First-principles data

Ba₂CuNi₃Si₂ (space group P3m1); r2SCAN; electrons per atom (filled shells, Ba 5p) 6.0; band centre from the Fermi level (filled shells, Ba 5p) -13.94 eV; electrons per atom (filled shells, Ni 3d) 9.0; band centre from the Fermi level (filled shells, Ni 3d) -1.87 eV; electrons per atom (filled shells, Cu 3d) 9.7; band centre from the Fermi level (filled shells, Cu 3d) -3.54 eV
AuNb₆Pd(110) surface (space group Pm3̄); r2SCAN; surface energy 2.6 J/m²